Simulation summary

Ba4Pd3Pt [No. 25]; r2SCAN meta-GGA; interband contribution to ε_2 at 0.5 eV: 31; interband contribution to ε_2 at 0.75 eV: 24; interband contribution to ε_2 at 1 eV: 23; interband contribution to ε_2 at 1.25 eV: 22; interband contribution to ε_2 at 1.5 eV: 16; interband contribution to ε_2 at 2 eV: 11
Ho3CuSiS7 [P63]; r2SCAN meta-GGA (remark: signs depend on the cell's orientation); lattice contribution to the linear electro-optic coefficient r33: -0.77 pm/V; lattice contribution to the linear electro-optic coefficient r13: 0.92 pm/V; lattice contribution to the linear electro-optic coefficient r51: 0.10 pm/V; lattice contribution to the linear electro-optic coefficient r41: -0.02 pm/V
As3NaO12Sn2 [No. 167]; r2SCAN meta-GGA; ΔH_f: -1.59 eV atom⁻¹
Ba2Sb [No. 139]; r2SCAN meta-GGA; critical temperature for superconductivity with Coulomb parameter μ* = 0.10: 0.16 K; critical temperature for superconductivity with Coulomb parameter μ* = 0.16: 0.00 K